Computed values

rock-salt LaP (space group Fm-3m) was studied in SCAN, where its unit-cell volume equals 222.5 Å³ and its number of atoms in the cell equals 8. Zr2BTe (space group P63/mmc) was studied in DFT (PBEsol), where its cell volume (Z = 2) equals 149.6 Å³. Within r2SCAN meta-GGA, monoclinic Lu₂Hf₃N₆ (space group C2/m, monoclinic) is found to have a volume of the unit cell of 292.4 Å³ and a number of atoms in the cell of 22. Within r2SCAN meta-GGA, α-MgPd₃ (space group I4/mmm, tetragonal) is found to have a unit cell volume (Z = 4) of 243.0 Å³. Within r2SCAN meta-GGA, B2 MgEr (remark: doubtful) is found to have a unit cell volume (Z = 1) of 54.35 Å³. Within DFT (PBEsol), tetragonal Mg₂HfZr₇Zn₂ (space group I4mm, tetragonal) is found to have a volume of the unit cell of 503.7 Å³ and a number of formula units Z of 2. tetragonal Li₂NiFeO₄ (space group I4̄m2, tetragonal) was studied in DFT (PBE), where its cell volume V equals 136.7 Å³ and its number of atoms in the cell equals 16. tetragonal Li₄CaN₂ (space group I4₁/amd, tetragonal) was studied in PBE+D3(BJ), where its cell volume (Z = 4) equals 354.3 Å³. Within MACE-MPA-0+D3(BJ) (machine-learned potential), tetragonal CaAl₂ZrO₆ (space group P4/mmm, tetragonal) is found to have a cell volume of 97.81 Å³ and a number of atoms in the cell of 10. Within DFT (PBEsol), Mg6N2PSb (space group P4/mmm) is found to have a volume of the conventional unit cell of 153.2 Å³ and a number of formula units Z of 1. Within r2SCAN meta-GGA, MnTa3O6 (space group Immm) is found to have a unit cell volume of 466.0 Å³ and a number of formula units Z of 4. Within PET-MAD-S 1.6+D3(BJ) (machine-learned potential), Fr2CuAgTiS4 (space group C222) is found to have a volume of the conventional unit cell (Z = 2) of 487.3 Å³. Within DFT (PBEsol), MgRh6P4 (space group P-6m2) is found to have a unit cell volume (11 atoms) of 148.8 Å³. hexagonal Hf₄AlAsN₂ (space group P6̄m2, hexagonal) was studied in r2SCAN meta-GGA, where its unit cell volume equals 123.8 Å³ and its number of formula units Z equals 1. monoclinic Ti₅Pt₃Ni₂Ge₅ (space group C2, monoclinic) was studied in r2SCAN meta-GGA, where its unit cell volume (Z = 2) equals 494.8 Å³. Within r2SCAN meta-GGA, tetragonal Mg₃Rh₂F₁₂ (space group P4̄2₁m, tetragonal) is found to have a cell volume V of 394.4 Å³, a number of formula units Z of 2 and a volume per atom of 11.60 Å³.